Y4ZnSeS2 (space group P2/m) | HSE06 | calculated energy band gap 0.0 eV
La₃Pd₁₇Sr₄ (space group P4̄3m) | r2SCAN | calculated energy band gap 0.0 eV
MoCo4Pt (space group F-43m), +2% biaxial strain in the (001) plane | PBEsol | calculated energy band gap 0.0 eV
ZrF₄ (zirconium(IV) fluoride) (space group Ccce), atomically thin sheet, 2L | HSE06+D3 | calculated energy band gap 7.9 eV
Br₇Hg₃Rb (space group C2/m) | HSE06 | calculated energy band gap 2.7 eV
CaO₁₂Pu₃Rb₄ (space group Im3̄m) | HSE06 | calculated energy band gap 2.0 eV
AlLi₂O₄Sc (space group I4̄2m) | HSE03 | calculated energy band gap 6.3 eV
Ti2FeN (space group P4/nmm) | r2SCAN | calculated energy band gap 0.0 eV
C₄H₁₀N₂O₂ (space group Pnma) | revPBE0 | calculated energy band gap 7.0 eV
cuspidine-type F₂O₇Si₂Sr₄ | HSE06 | calculated energy band gap 6.1 eV
Lu2ZnO4 (space group Fd-3m) | r2SCAN | calculated energy band gap 2.8 eV
Al₃BC₃ (space group P6₃/mmc) | HSE06 | calculated energy band gap 2.6 eV
Fr₂I₃K (space group P3̄m1) | HSE06 | calculated energy band gap 4.6 eV
Sc₀.₁₂₅Y₀.₈₇₅AlO₃ (space group Pnma), randomly mixed alloy | HSE06 | calculated energy band gap 6.7 eV
AgMn₄Se₈Zn (space group F4̄3m) | HSE06 | calculated energy band gap 0.0 eV
C₁₅H₇BBr₄F₂N₂ (space group C2/c) | HSE06 | calculated energy band gap 2.2 eV